Simulation summary

With r2SCAN+rVV10, we obtain for P6/mmm SrPd5(0001) on F-43m ZnS(110) a shortest distance across of 2.36 Å and an interface dipole of -0.907 eV.

With r2SCAN+rVV10, we obtain for R-3m CuRhO2(10-14) on F-43m GaP(110) a shortest distance across of 1.65 Å.

With r2SCAN+rVV10, we obtain for corundum-type Mg₄Nb₂O₉(0001) covered by fcc Co(111) a shortest distance across of 2.76 Å and an interface dipole of 1.43 eV.

Calculations on Fm-3m Ag(110) on R-3m SrCN2(01-12) with r2SCAN+rVV10 yield a shortest distance across of 2.36 Å and an interface dipole of 1.38 eV.

Calculations on β-Zr₂N₂S(0001) covered by trigonal TiSe₂(0001) with r2SCAN+rVV10 yield a shortest distance across of 2.99 Å and an interface dipole of 0.0317 eV.

With r2SCAN+rVV10, we obtain for cubic La₂Hf₂O₇(110) covered by cubic Cu₃NbS₄(110) a shortest distance across of 1.91 Å.

Calculations on monoclinic LuTaO₄(111̄) covered by ζ-Fe2N-type V₂C(111) with r2SCAN+rVV10 yield a shortest distance across of 1.94 Å and an interface dipole of -0.08 eV.

Calculations on orthorhombic MoO₃(100) covered by tetragonal FeNi(100) with r2SCAN+rVV10 yield a shortest distance across of 1.89 Å and an interface dipole of -2.60 eV.

Calculations on Fm-3m ZrC(100) on P212121 BaGeO3(001) with r2SCAN+rVV10 yield a shortest distance across of 2.27 Å and an interface dipole of 2.30 eV.

Calculations on tetragonal TaAs(001) covered by hexagonal TaS₂(0001) with r2SCAN+rVV10 yield a shortest distance across of 2.40 Å and a contact potential of 1.66 eV.

Calculations on R-3c InF3(0001) on P41212 SiO2(101) with r2SCAN+rVV10 yield a shortest distance across of 1.58 Å and an interface dipole of -2.87 eV.

Calculations on orthorhombic Bi₂S₃(100) covered by face-centered cubic Pd(110) with r2SCAN+rVV10 yield a shortest distance across of 2.28 Å and an interface dipole of 0.09 eV.